Calculations on AsGaMg2N4 [Pmn21] with hybrid DFT (HSE06) yield a volume of 11.7 Å³/atom.
With hybrid DFT (HSE06), we obtain for Al2C2Cr3Mo [P3m1] a formation energy of 0.21 eV/atom.
With r2SCAN+rVV10 with HSE06 band edges, we obtain for Cd on Sb's site in CdSiSb2 [I-42d] a unpaired electrons (charge +1) of 0.00, a unpaired electrons (charge 0) of 1 and a unpaired electrons (charge -1) of 0.00.
With DFT (r2SCAN), we obtain for the D03 Fe3Ga (2 1 1) surface a surface energy of 2.03 J/m2.